Task: estimate the r2SCAN+U+rVV10 result for C20H28CoNa2O26(1 1 1) surface (P-1) (terminated by HO3 over CH5O).
Answer: surface energy 0.20 J/m²

Q: What does r²SCAN give for hexagonal BaFeO3(11-22) surface?
A: The surface energy is 1.00 J/m².

Q: What does r²SCAN give for Mg2ZnSeS2(1 1 0) surface (Cmc21)?
A: The surface energy is 0.50 J/m².

As measured, InAs (F-43m) has a surface energy of 0.43 J/m² (single crystal, (110) face, indentation).
Task: estimate the r2SCAN+rVV10 result for wurtzite InAs(10-10) surface.
Answer: surface energy 0.61 J/m²

Q: What does r²SCAN give for the (010) surface of InSb3Se6 (P21/m) (8.2 Å film) (remark: doubtful: it includes the strain energy of another functional's geometry)?
A: The surface energy is 0.19 J/m².

Q: What does r²SCAN give for Ir8Pt8BeSi7(2 1 0) surface (F-43m)?
A: The surface energy is 2.30 J/m².

Task: estimate the r²SCAN result for a (1 4 0) slab of bridgmanite (MgSiO3) (Pnma).
Answer: surface energy 1.16 J/m²

Task: estimate the r2SCAN+rVV10 result for Mg2CdBeS4(1 1 0) surface (Pmn21).
Answer: surface energy 0.65 J/m²

Q: What does r²SCAN give for Sc4SnN3(10-11) surface (P63/mmc)?
A: The surface energy is 1.56 J/m².

Task: estimate the r²SCAN result for the (110) surface of Ca3MgS4 (P4/mmm).
Answer: surface energy 0.45 J/m²

Task: estimate the r²SCAN result for Pa3Ru7P4(2 0 -1) surface (C2/m).
Answer: surface energy 1.82 J/m²

Task: estimate the r²SCAN result for HoNiO3(0 0 1) surface (Pnma).
Answer: surface energy 1.63 J/m²

Q: What does r2SCAN+rVV10 give for CsCuMgTe3(1 1 2) surface (Cmcm) (remark: perhaps lowered by a distortion)?
A: The surface energy is 0.25 J/m².

Task: estimate the r²SCAN result for the (20-1) surface of Sc2Ti2O7 (C2/m).
Answer: surface energy 1.10 J/m²

Q: What does r²SCAN give for the (130) surface of Ti2Ge3Si (C2221) (ending in Ti2Ge3Si over Ti2Ge3Si)?
A: The surface energy is 1.49 J/m².

Q: What does r²SCAN give for Hg4Ge23(2 2 1) surface (Pm-3n) (remark: perhaps lowered by a distortion)?
A: The surface energy is 0.91 J/m².